Crystal; Space group; System; Functional; Remark; Result
monoclinic HfO₂; P2₁/c; pair made of N substituting for O and Ca substituting for Hf; HSE06; shallow levels aren't counted; lowest stable q -3 e
SnGeO₄; Cmmm; (100) biaxial strain, ε = -2.4%; evGW0@PBEsol; -; calculated band-gap energy 3.69 eV
SrPd₂In₂; P4/nmm; -; r2SCAN; -; "small-sphere absorption in water over the 400–700 nm range 37 μm²/μm³; small-sphere absorption in water over the 700–1350 nm range 3.9 μm²/μm³"
NdP5; P21/m; (120) surface; r2SCAN; -; surface energy σ 0.81 J m-2
Ca₂Ir₃Ga; R3̄m; -; r2SCAN; -; "interband part of Im ε(ω) at a photon energy of 3 eV 9.3; interband part of Im ε(ω) at a photon energy of 5 eV 6.0"
Na₃Ag₃CuF₈; C2/m; -; r2SCAN shifted to the HSE06 gap; -; "long-wavelength index of refraction 1.54; high-frequency dielectric constant 2.38; refractive index at 589 nm 1.56; zero-frequency electronic birefringence Δn(0) 0.016; birefringence Δn at 589 nm 0.018; reciprocal dispersive power 46"
Ti₂CrIn; P4/mmm; -; r2SCAN + SOC; -; titanium orbital moment m_orb for S ∥ a -0.009 Bohr magnetons
Ga₂BN₂P(100); Imm2; slab thickness = 9.6 Å; HSE06; -; "mean nearest-neighbor separation 1.740 Å; film thickness (nucleus to nucleus) 8.791 Å; shortest interatomic contact 1.438 Å"
LaPd; Pm-3m; -; r2SCAN; -; mean atomic volume 24.7 Å³ per atom
Pm-3m SrTiO3(110) on P21/c Ba2TiO4(10-1); -; -; r2SCAN+rVV10 with HSE06 band edges; -; "valence band offset (SrTiO₃ relative to Ba₂TiO₄) 0.317 eV; conduction band offset (SrTiO₃ relative to Ba₂TiO₄) -2.11 eV"
In4P3Sb; Pmm2; on the lattice of In4As3Sb; r2SCAN+SOC; doubtful: the gap is so narrow that the bands may be crossed or inverted; calculated E_g^dir 0.069 eV
Zr₄AuGaC₂; P6̄m2; -; r2SCAN; -; heat of formation -0.79 eV atom⁻¹
BaAu₃Cd₂(310); Cmcm; -; r2SCAN; -; work function Φ 3.29 eV
Mg4V2O9; P-3c1; holes; HSE06 + SOC; -; "S at carrier concentration 1e+18 cm⁻³ and T = 900 K 809 μV/K; S at carrier concentration 1e+19 cm⁻³ and T = 900 K 611 μV/K; S at carrier concentration 1e+20 cm⁻³ and T = 900 K 413 μV/K; S at carrier concentration 1e+21 cm⁻³ and T = 900 K 218 μV/K"
MnSnF4; C2/c; -; r2SCAN+U; -; "d(log moment)/d(log volume) 0.01; bulk modulus −V(∂P/∂V) 64.2 GPa"
Hf₂ON₂; P1; Nb substituting for Hf, 1a position with (x, y, z) = (0.51, 0.0, 0.49); r2SCAN with HSE06 band edges; -; "number of unpaired spins in charge state +1 0.00; number of unpaired spins in charge state 0 1; number of unpaired spins in charge state -1 0.00"
In₀.₅Ti₁.₅O₃; R3̄c; disordered solid solution; r2SCAN+U; -; "energy of mixing 19.3 meV per atom; mixing enthalpy interaction parameter 0.257 eV per shared site; net spin magnetic moment per atom 0.00 μ_B/atom; theoretical density 5.19 g/cm^3; volume in excess of the Vegard's law prediction 0.3 %"
NbCr₂Pt₈; Immm; -; r2SCAN; -; magnetic moment per atom 0.00 μ_B/atom
Ca₂SrTi₂O₇; I4/mmm; -; PBEsol; -; bulk modulus B_0 162 GPa
CdHgZn₃Te₅(112̄0); R3m; slab thickness = 4.4 Å; HSE06; -; surface energy σ 0.16 J m-2
Ba₆Ni₅O₁₅; R32; temperature: 300; Boltzmann equation in r2SCAN+U; without scattering by spins; "average lattice thermal conductivity at 300 K from the Boltzmann transport equation with r2SCAN+U 2.13 W m-1 K-1; minimum over directions of the lattice thermal conductivity κ_l at 300 K from Boltzmann transport using r2SCAN with a Hubbard U correction 1.92 W m-1 K-1; lattice thermal conductivity anisotropy κ_max/κ_min at 300 K (r2SCAN+U, BTE) 1.33"
Sr(BF₄)F; C2/c; -; r2SCAN; elastically unstable; "elastic modulus c11 54.8 GPa; elastic modulus c12 2.9 GPa; elastic modulus c13 25.5 GPa; elastic modulus c22 2.9 GPa; elastic modulus c23 1.8 GPa; elastic modulus c33 36.5 GPa"
ZrMo2VSi4; Pmm2; -; PET-MAD-S 1.6 (machine-learned potential); -; heat of formation -0.22 eV atom⁻¹
La₃Rh₂Si₄; C2/m; -; r2SCAN; -; "interband part of Im ε(ω) at a photon energy of 3 eV 12; interband part of Im ε(ω) at a photon energy of 5 eV 9.1"